Simulation summary

Calculations on Mo5OsSi12 in C2/m (compare: mixture) with DFT-PBEsol yield a volume calculated with the PBEsol functional of 13.20 Å3/atom and a PBEsol formation enthalpy ΔHf at 0 K of -0.535 eV per atom.